Computed values

With r2SCAN, we obtain for Ba3Al(BO3)3 (R-3) (at 600 K) a phonon thermal conductivity of 1.8 W m⁻¹ K⁻¹, a monoisotopic lattice thermal conductivity of 1.8 W m⁻¹ K⁻¹, a lattice contribution to the thermal conductivity with 100 nm grains of 1.5 W m⁻¹ K⁻¹, a lattice thermal diffusivity α<sub>L</sub> of 0.64 mm²/s, a heat capacity at constant volume (C<sub>v</sub>) of 2.78 MJ/(m³ K) and a heat-capacity-weighted relative anharmonic linewidth (% of phonon frequency) of 4.2.
With r2SCAN, we obtain for MoPt2-type WPt<sub>2</sub> (calculated at 600 K) (remark: metallic, and in good metals electrons carry most of the heat; by r2SCAN, their part is 45 W/(m K) at 300 K; the lattice part leaves out scattering by electrons, so may be too high) a phonon thermal conductivity of 6.2 W m⁻¹ K⁻¹, a monoisotopic lattice thermal conductivity of 6.3 W m⁻¹ K⁻¹, a lattice contribution to the thermal conductivity with 100 nm grains of 5.3 W m⁻¹ K⁻¹, a lattice thermal diffusivity α<sub>L</sub> of 2.3 mm²/s, a heat capacity at constant volume (C<sub>v</sub>) of 2.71 MJ/(m³ K) and a heat-capacity-weighted relative anharmonic linewidth (% of phonon frequency) of 1.3.